Computed values

| Compound | Symmetry | Functional | Result |
|---|---|---|---|
| Al2As5Ga3 | I-4m2, No. 119 | DFT-PBE | volume of the conventional unit cell 473.7 Å³; number of atoms in the cell 20; volume per atom 23.68 Å³ |
| W2Mo3 | C2/m | EAM (force field) | volume of the conventional unit cell 158.2 Å³; number of formula units Z 2 |
| PtRu3 | Pm-3m, No. 221 | DFT-r2SCAN | volume of the conventional unit cell (4 atoms) 55.62 Å³ |
| Bi2In2Pd3 | C2/m, No. 12 | DFT-PBEsol | volume of the conventional unit cell (Z = 2) 301.2 Å³ |
| HgSe2Zn | Cm, No. 8 | vdW-DF2 | volume of the conventional unit cell 475.1 Å³; number of atoms in the cell 16 |
| Al2RuY | Cmcm, No. 63 | HSE12s | volume of the conventional unit cell 299.8 Å³; number of atoms in the cell 16 |
| Cl5FeFr3 | Cmcm, No. 63 | r2SCAN+U+rVV10 | volume of the conventional unit cell 1158 Å³; number of atoms in the cell 36 |
| CdSeTeZn | R3m, No. 160 | PET-OMat-S (machine-learned potential) | volume of the conventional unit cell (hexagonal axes) 358.0 Å³; number of formula units Z 3 |